First-principles data

| Formula | Space group | Method | Result |
|---|---|---|---|
| ScBi2FeO6 | R3, No. 146 | SevenNet-l3i5 (machine-learned potential) | unit cell volume (hexagonal axes, Z = 3) 403.4 Å³ |
| Co2MnMoO6 | R3, No. 146 | r²SCAN+U | unit-cell volume (hexagonal axes) 325.5 Å³; number of formula units Z 3 |
| Mn6Be7 | R-3m, No. 166 | r²SCAN | volume of the conventional unit cell (hexagonal axes) 401.3 Å³; number of atoms in the cell 39 |
| PbZnI4 | P3m1, No. 156 | PBEsol+D3 | volume of the conventional unit cell 207.0 Å³; number of atoms in the cell 6 |
| MgHg2CoTe4 | I-42m, No. 121 | r²SCAN | conventional cell volume (Z = 2) 522.6 Å³ |
| WAs | I41md, No. 109 | GGA-PBE | cell volume V 134.1 Å³; number of atoms in the cell 8 |
| h-yttrium indate | - | r²SCAN+rVV10 | unit-cell volume 417.0 Å³; number of formula units Z 6 |
| Tl3IF2 | P-3m1, No. 164 | r²SCAN | conventional cell volume (Z = 1) 162.8 Å³ |
| YNbO4 (yttrium orthoniobate) | Imm2, No. 44 | GGA-PBE | conventional cell volume (12 atoms) 266.7 Å³; volume per atom 22.23 Å³ |
| Y2AuZn | Fm-3m | BLYP | volume of the unit cell (Z = 4) 381.1 Å³ |
| Hg (quicksilver) | P4/mmm, No. 123 | r²SCAN | cell volume V (4 atoms) 107.7 Å³ |
| BaIrSn | P4/nmm, No. 129 | HSE | cell volume (6 atoms) 171.4 Å³ |